r2SCAN+rVV10 predicts that Te1 V1 [P4/nmm, tetragonal] has an isochoric heat capacity (50 K) of 16.4 J/(mol K), an isochoric heat capacity (100 K) of 31.0 J/(mol K), an isochoric heat capacity (200 K) of 43.0 J/(mol K), an isochoric heat capacity (298 K) of 46.6 J/(mol K), an isochoric heat capacity (600 K) of 49.0 J/(mol K) and an isochoric heat capacity (1000 K) of 49.6 J/(mol K).
r2SCAN+U, quasi-harmonic to first order, at constant pressure, with the electrons' part, if any gives pyrophanite (MnTiO$_3$) [R-3, rhombohedral] a heat capacity at constant pressure at 300 K by r2SCAN+U of 97.5 J/(mol K). In experiments on it, the heat capacity is 99.82 J/(mol K) (298 K).